When the MoSTe/tungsten sulfoselenide vdW heterojunction is calculated with HSE06 with r²SCAN's spin-orbit shift, the calculated bandgap of WSeS is 1.904 eV and the calculated bandgap of MoSTe is 1.490 eV.